Simulation summary

## NbFe4Ni in F-43m
DFT-r2SCAN results
net magnetic moment μ: 1.50 μ_B/atom

## YZnGaO4 in P4/nbm
DFT-r2SCAN results
net magnetic moment μ: 0.00 μ_B/atom

## CdAl2O4 in R3m
DFT-r2SCAN results
net magnetic moment μ: 0.00 μ_B/atom

## ScNiRhPt in Pmmm
DFT-r2SCAN results
net magnetic moment μ: 0.27 μ_B/atom